DFT results

AgCuAl₂S₄ [I-42m, no. 121] by DFT-r2SCAN → maximum directional lattice thermal conductivity at room temperature from the Boltzmann transport equation with r2SCAN 4.16 W/(m·K)
Ti₂SnO₆ [P-31m, no. 162] by DFT-r2SCAN → maximum directional lattice thermal conductivity at room temperature from the Boltzmann transport equation with r2SCAN 7.98 W/(m·K), increase in κ_L from natural abundance to isotopically pure at room temperature in r2SCAN 0.7 %
zinc-blende CdSe by r²SCAN+rVV10 → maximum directional lattice thermal conductivity at room temperature from the Boltzmann transport equation with r2SCAN 7.07 W/(m·K)
PtSnS₄ [R-3m, no. 166], temperature: 300 by r²SCAN+rVV10 → maximum directional lattice thermal conductivity at room temperature from the Boltzmann transport equation with r2SCAN 57.77 W/(m·K), directionally averaged lattice thermal conductivity κ_l at room temperature for a monoisotopic composition (Peierls–Boltzmann equation, r2SCAN) 40.07 W/(m·K), Γ_4ph/Γ_total of heat-carrying phonons at room temperature (r2SCAN, BTE) 6.0 %, r2SCAN BTE mean free path Λ_50 at 50% thermal conductivity accumulation at room temperature 161.4 nm, κ_ph,a (300 K, r2SCAN BTE) 57.77 W/(m·K), component of the lattice thermal conductivity tensor along b at room temperature (DFT-r2SCAN, BTE) 57.77 W/(m·K)
ScGaO₃ [C2/m, no. 12], temperature: 300 by DFT-r2SCAN → maximum directional lattice thermal conductivity at room temperature from the Boltzmann transport equation with r2SCAN 32.86 W/(m·K), directionally averaged lattice thermal conductivity κ_l at room temperature for a monoisotopic composition (Peierls–Boltzmann equation, r2SCAN) 22.68 W/(m·K), Γ_4ph/Γ_total of heat-carrying phonons at room temperature (r2SCAN, BTE) 3.7 %, r2SCAN BTE mean free path Λ_50 at 50% thermal conductivity accumulation at room temperature 68.6 nm, κ_ph,a (300 K, r2SCAN BTE) 16.16 W/(m·K), component of the lattice thermal conductivity tensor along b at room temperature (DFT-r2SCAN, BTE) 32.86 W/(m·K)
MgGeP2 [I-42d] by DFT-r2SCAN → maximum directional lattice thermal conductivity at room temperature from the Boltzmann transport equation with r2SCAN 25.80 W/(m·K), increase in κ_L from natural abundance to isotopically pure at room temperature in r2SCAN 5.63 %
Cu₂Al₂Se₃S [C2, no. 5] by DFT-r2SCAN → maximum directional lattice thermal conductivity at room temperature from the Boltzmann transport equation with r2SCAN 6.00 W/(m·K)
CdSb₂ [P2₁/c, no. 14] by r²SCAN+rVV10 → maximum directional lattice thermal conductivity at room temperature from the Boltzmann transport equation with r2SCAN 3.22 W/(m·K)
Ca₃SnSe₄ [R-3m, no. 166], temperature: 300 by DFT-r2SCAN → maximum directional lattice thermal conductivity at room temperature from the Boltzmann transport equation with r2SCAN 1.71 W/(m·K), directionally averaged lattice thermal conductivity κ_l at room temperature for a monoisotopic composition (Peierls–Boltzmann equation, r2SCAN) 1.62 W/(m·K), Γ_4ph/Γ_total of heat-carrying phonons at room temperature (r2SCAN, BTE) 20.2 %, r2SCAN BTE mean free path Λ_50 at 50% thermal conductivity accumulation at room temperature 5.0 nm, κ_ph,a (300 K, r2SCAN BTE) 1.71 W/(m·K), component of the lattice thermal conductivity tensor along b at room temperature (DFT-r2SCAN, BTE) 1.71 W/(m·K)
In₂Ga₃O₆N [R3m, no. 160], temperature: 300 by DFT-r2SCAN → maximum directional lattice thermal conductivity at room temperature from the Boltzmann transport equation with r2SCAN 23.95 W/(m·K), directionally averaged lattice thermal conductivity κ_l at room temperature for a monoisotopic composition (Peierls–Boltzmann equation, r2SCAN) 20.97 W/(m·K), Γ_4ph/Γ_total of heat-carrying phonons at room temperature (r2SCAN, BTE) 3.6 %, r2SCAN BTE mean free path Λ_50 at 50% thermal conductivity accumulation at room temperature 109.6 nm, κ_ph,a (300 K, r2SCAN BTE) 23.95 W/(m·K), component of the lattice thermal conductivity tensor along b at room temperature (DFT-r2SCAN, BTE) 23.95 W/(m·K)
chalcopyrite CuAlSe₂ [I-42d, no. 122], temperature: 300 by DFT-r2SCAN → maximum directional lattice thermal conductivity at room temperature from the Boltzmann transport equation with r2SCAN 6.13 W/(m·K), directionally averaged lattice thermal conductivity κ_l at room temperature for a monoisotopic composition (Peierls–Boltzmann equation, r2SCAN) 5.79 W/(m·K), Γ_4ph/Γ_total of heat-carrying phonons at room temperature (r2SCAN, BTE) 14.3 %, r2SCAN BTE mean free path Λ_50 at 50% thermal conductivity accumulation at room temperature 151.7 nm, κ_ph,a (300 K, r2SCAN BTE) 5.55 W/(m·K), component of the lattice thermal conductivity tensor along b at room temperature (DFT-r2SCAN, BTE) 5.55 W/(m·K)
CuGeAsTe [Pca2₁, no. 29], temperature: 300 by DFT-r2SCAN (remark: without scattering by electrons) → maximum directional lattice thermal conductivity at room temperature from the Boltzmann transport equation with r2SCAN 7.45 W/(m·K), directionally averaged lattice thermal conductivity κ_l at room temperature for a monoisotopic composition (Peierls–Boltzmann equation, r2SCAN) 7.21 W/(m·K), κ_ph,a (300 K, r2SCAN BTE) 6.69 W/(m·K), component of the lattice thermal conductivity tensor along b at room temperature (DFT-r2SCAN, BTE) 7.11 W/(m·K), c-axis lattice thermal conductivity at room temperature from the Boltzmann transport equation with r2SCAN 7.45 W/(m·K)
Mg₄TeSe₃ [R3m, no. 160] by r²SCAN+rVV10 → maximum directional lattice thermal conductivity at room temperature from the Boltzmann transport equation with r2SCAN 13.09 W/(m·K)
YTeBr [Pmmn, no. 59] by r²SCAN+rVV10 → maximum directional lattice thermal conductivity at room temperature from the Boltzmann transport equation with r2SCAN 6.00 W/(m·K)
Ba3Ga2N4 [Pnna] by DFT-r2SCAN → maximum directional lattice thermal conductivity at room temperature from the Boltzmann transport equation with r2SCAN 3.10 W/(m·K)
CaBeO₂ [P2₁2₁2₁, no. 19], temperature: 300 by DFT-r2SCAN → maximum directional lattice thermal conductivity at room temperature from the Boltzmann transport equation with r2SCAN 5.37 W/(m·K), directionally averaged lattice thermal conductivity κ_l at room temperature for a monoisotopic composition (Peierls–Boltzmann equation, r2SCAN) 5.04 W/(m·K), Γ_4ph/Γ_total of heat-carrying phonons at room temperature (r2SCAN, BTE) 3.7 %, r2SCAN BTE mean free path Λ_50 at 50% thermal conductivity accumulation at room temperature 22.0 nm, κ_ph,a (300 K, r2SCAN BTE) 4.84 W/(m·K), component of the lattice thermal conductivity tensor along b at room temperature (DFT-r2SCAN, BTE) 5.37 W/(m·K)